Computed values

crystal  symmetry  theory  unit-cell volume (8 atoms) [Å³]
AsBiLa4PSb  P2/m  HSE06 hybrid DFT  255.1